Simulation summary

K6NbTlAs4 (No. 62) / r2SCAN+rVV10 / mean K Bader volume 22.7 Å^3 / mean Nb Bader volume 17.4 Å^3 / mean Tl Bader volume 39.5 Å^3 / mean As Bader volume 43.9 Å^3
ScZr3P4 (No. 13) / r2SCAN meta-GGA / mean Sc Bader volume 10.4 Å^3 / mean Zr Bader volume 13.6 Å^3 / mean P Bader volume 24.3 Å^3
La3Cu3Zn (No. 63) / r2SCAN meta-GGA / mean La Bader volume 25.4 Å^3 / mean Cu Bader volume 20.2 Å^3 / mean Zn Bader volume 21.5 Å^3
CaCu3Ga2Nb2O12 (No. 201) / r2SCAN+U / mean Ca Bader volume 11.1 Å^3 / mean Cu Bader volume 9.7 Å^3 / mean Ga Bader volume 6.8 Å^3 / mean Nb Bader volume 8.7 Å^3 / mean O Bader volume 11.4 Å^3
Rb3TaTe2Se2 (No. 42) / r2SCAN+rVV10 / mean Rb Bader volume 30.5 Å^3 / mean Ta Bader volume 17.6 Å^3 / mean Te Bader volume 55.6 Å^3 / mean Se Bader volume 45.1 Å^3
Sc5Ru4Ga (No. 123) / r2SCAN meta-GGA / mean Sc Bader volume 10.3 Å^3 / mean Ru Bader volume 23.2 Å^3 / mean Ga Bader volume 23.4 Å^3
Tl2US4 (No. 55) / r2SCAN+rVV10 / mean Tl Bader volume 30.3 Å^3 / mean U Bader volume 17.8 Å^3 / mean S Bader volume 28.0 Å^3
Ni2Pt5Cu2 (No. 12) / r2SCAN meta-GGA / mean Ni Bader volume 10.1 Å^3 / mean Pt Bader volume 16.3 Å^3 / mean Cu Bader volume 10.3 Å^3
Pd8AlSb2 (No. 12) / r2SCAN meta-GGA / mean Pd Bader volume 17.3 Å^3 / mean Al Bader volume 6.2 Å^3 / mean Sb Bader volume 17.2 Å^3
Y5NiRh4 (P4/mmm) / r2SCAN meta-GGA / mean Y Bader volume 14.7 Å^3 / mean Ni Bader volume 22.5 Å^3 / mean Rh Bader volume 25.4 Å^3
La2Pd4AlGe3 (No. 115) / r2SCAN meta-GGA / mean La Bader volume 21.6 Å^3 / mean Pd Bader volume 21.8 Å^3 / mean Al Bader volume 9.6 Å^3 / mean Ge Bader volume 18.0 Å^3
Pd4AuZn5 (No. 123) / r2SCAN meta-GGA / mean Pd Bader volume 16.7 Å^3 / mean Au Bader volume 19.5 Å^3 / mean Zn Bader volume 11.3 Å^3
Nb12Rh3Ir (No. 47) / r2SCAN meta-GGA / mean Nb Bader volume 15.4 Å^3 / mean Rh Bader volume 21.4 Å^3 / mean Ir Bader volume 23.8 Å^3
Y2Cu2Au (No. 12) / r2SCAN meta-GGA / mean Y Bader volume 16.8 Å^3 / mean Cu Bader volume 21.3 Å^3 / mean Au Bader volume 26.9 Å^3
Ag5S (No. 65) / r2SCAN meta-GGA / mean Ag Bader volume 17.0 Å^3 / mean S Bader volume 19.7 Å^3
K3NaFeCl6 (C2/m) / r2SCAN+U+rVV10 / mean K Bader volume 22.0 Å^3 / mean Na Bader volume 9.0 Å^3 / mean Fe Bader volume 10.9 Å^3 / mean Cl Bader volume 34.4 Å^3